First-principles data

Crystal	Symmetry	Theory	Result
O3SbTi	P4mm, #99	PBEsol	unit cell volume 64.04 Å³; number of formula units Z 1; volume per atom 12.81 Å³
Mg3NiO4	Pm-3m, #221	r2SCAN+U+rVV10	cell volume 73.60 Å³; number of atoms in the cell 8
PdSb2	Pnnm, #58	optB86b-vdW	unit cell volume 143.9 Å³; number of atoms in the cell 6; volume per atom 23.99 Å³
NbSn	P2_13, #198	SevenNet-l3i5 (machine-learned potential)	unit-cell volume (Z = 4) 162.9 Å³
BaBi2O2S3Sr	Cm, #8	PBEsol	volume of the unit cell 416.5 Å³; number of formula units Z 2
GeScInSe4	I-4m2	MACE-MPA-0 (machine-learned potential)	conventional cell volume 346.1 Å³; number of formula units Z 2; volume per atom 24.72 Å³
Se4SnTi	P2/m, #10	PBE+D3(BJ)	conventional cell volume 140.2 Å³; number of atoms in the cell 6
MgPb3Sr2	Cm, #8	PBEsol	cell volume V 378.3 Å³; number of atoms in the cell 12
Ge3Pd4Si	Pmm2, #25	HSE06	volume of the unit cell 161.1 Å³; number of formula units Z 1; volume per atom 20.14 Å³
CSi2Sn	Pmn2_1, #31	MACE-MPA-0 (machine-learned potential)	unit-cell volume 146.3 Å³; number of formula units Z 2
Ca2O7Os2	C2, #5	r²SCAN	cell volume V 540.8 Å³; number of formula units Z 4
HfPt7	Fmmm, #69	PBEsol	volume of the unit cell 493.7 Å³; number of formula units Z 4; volume per atom 15.43 Å³